DFT results

Calculations on CaMg5Ta2O2N6 in Pc with DFT-PBEsol yield a magnetic moment per atom of 0.0 Bohr magnetons per atom. With DFT-r2SCAN, we obtain for LaRh2Ga2 in I4/mmm a Ga-site V_zz of 1.70 ×10²¹ V/m², a (V_xx − V_yy)/V_zz at the Ga site of 0.00, a magnitude of C_Q(Ga) of 7.05 MHz and a highest pure quadrupole resonance frequency of gallium of 3.52 MHz. Calculations on NiGeF6 in R-3 with r²SCAN+U yield a ΔE_hull of 0.0 meV/atom and a crystal density of 4.43 g/cm3. With PBEsol+DMFT at 600 K with a fixed double counting, paramagnetic, we obtain for Fe2Co3Si in Cmmm a paramagnetic DMFT band gap of 0.0 eV, a largest equal-time local moment ⟨m_z²⟩^(1/2) from dynamical mean-field theory (DMFT) of 2.69 μB and a largest screened local moment along one axis from paramagnetic DMFT of 2.45 μB.